First-principles data

At the hybrid DFT (HSE06) level, Pt2 Sm1 Zn2 (space group P4/mmm, No. 123) (remark: another spin order may be lower) shows a magnetic moment per formula unit of 5.29 μB.

At the hybrid DFT (HSE06) level, Co1 Pd1 Zr4 (space group P4/mmm, No. 123) (remark: another spin order may be lower) shows a magnetic moment of 1.66 μB per formula unit.

At the r²SCAN+rVV10 level, K4Pu3HfS8 (space group R-3m) shows a total magnetization per formula unit of 16.0 Bohr magnetons.

According to HISS, Co2 Fe1 Pt1 (space group P4/mmm, No. 123) (remark: doubtful: it relaxed to a cell whose proportions differ from the given one's by over 8%) has a magnetic moment of 7.44 μB/formula unit.

At the r²SCAN+U level, Fe2 Ga1 Li3 O6 (space group P-3m1, No. 164) shows a magnetic moment of 0.00 μB per formula unit.

According to revPBE, Fe2 Mn1 Ni9 (space group P4/mmm, No. 123) has a net magnetisation of 14.40 μB per formula unit.

According to r²SCAN+rVV10, Cl6 Cu2 Re1 (space group P-3, No. 147) has a total magnetization per formula unit of 0.00 Bohr magnetons.

According to r²SCAN+U, Ba3 O9 V2 Zr1 (space group C2, No. 5) has a total spin moment of 0.00 μB per formula unit.

According to DFT (r2SCAN), Cu3 Hf5 (space group P4/mmm, No. 123) has a magnetic moment per formula unit of 0.41 μB.

According to r²SCAN+rVV10, Al1 Cr2 O6 Sc1 (space group R3, No. 146) has a magnetic moment of 6.0 μB/formula unit.

At the DFT (r2SCAN) level, Cu3 In1 Te4 (space group I-42m, No. 121) shows a total spin moment of 0.00 μB/formula unit.

According to PBE+U, Lu1 O8 Sr2 V3 (space group P4mm, No. 99) has a net moment of 0.00 μB/formula unit.

According to r²SCAN+rVV10, Mg1 Te2 Zn1 (space group P-4m2, No. 115) has a magnetic moment per formula unit of 0.00 μB.

At the r²SCAN+rVV10 level, Sb₂O₃ (antimony(III) oxide) (space group P2₁/m, No. 11) shows a net magnetisation of 0.00 μB per formula unit.

At the DFT (PBEsol) level, B4 Fe7 Mn1 (space group Cmm2, No. 35) (remark: another spin order may be lower) shows a magnetic moment per formula unit of 11.78 μB.

At the GAM level, Mn3 S2 Sn2 (space group R-3m, No. 166) shows a net moment per formula unit of 6.87 μB.

According to DFT (r2SCAN), Br4 Cl2 Cs2 Pd1 (space group I4/mmm, No. 139) has a net moment per formula unit of 0.00 μB.

At the vdW-DF3-opt2 level, F1 Ga1 H2 O2 (space group P2₁/c, No. 14) shows a magnetic moment of 0.00 μB/formula unit.

According to DFT (r2SCAN), Be1 H6 Rb2 Sr1 (space group Pmc2₁, No. 26) has a magnetic moment per formula unit of 0.00 μB.

At the DFT (r2SCAN) level, MnTaGaC (space group P-3m1) shows a total spin moment per formula unit of 2.42 μB.

According to DFT (LDA), As2 Cl2 Sn1 V1 (space group P2/m, No. 10) has a total magnetization per formula unit of 0.49 Bohr magnetons.

According to DFT (r2SCAN), Hf1 O9 Rb2 Zr3 (space group R3m, No. 160) has a magnetic moment of 0.00 μB/formula unit.

According to r²SCAN+U, SrZnNiO3 (space group Pmc21) has a net moment per formula unit of 0.33 μB.

At the HSEsol level, Na1 O4 Sc1 Sn1 (space group Pmc2₁, No. 26) shows a total spin moment of 0.00 μB/formula unit.

At the r²SCAN+rVV10 level, Y3Cu2 (space group P4/mbm) (remark: the magnetic order is undecided) shows a total magnetic moment of 0.61 μB/formula unit.

According to DFT (r2SCAN), Ca3 Pb1 Sn2 (space group Cmcm, No. 63) has a total spin moment of 0.00 μB per formula unit.

According to r²SCAN+rVV10, O5 Te1 Tl4 (space group P2₁, No. 4) has a magnetic moment of 0.00 μB/formula unit.

According to r²SCAN+rVV10, Be4 S4 Sn1 (space group I4₁md, No. 109) has a total magnetic moment of 0.00 μB/formula unit.

According to DFT (PBEsol), Ag1 Co3 In2 Ni2 (space group R3m, No. 160) (remark: another spin order may be lower) has a total magnetic moment of 4.39 μB per formula unit.

At the hybrid DFT (HSE06) level, Al1 O5 P1 V1 (space group C2/c, No. 15) shows a magnetic moment of 0.00 μB per formula unit.

According to r²SCANh, CrF₂ (chromium difluoride) (space group Pbca, No. 61) has a magnetic moment of 4.00 μB per formula unit.

At the r²SCAN+rVV10 level, Au1 Li1 P2 Sr2 (space group Pmma, No. 51) shows a magnetic moment of 0.00 μB per formula unit.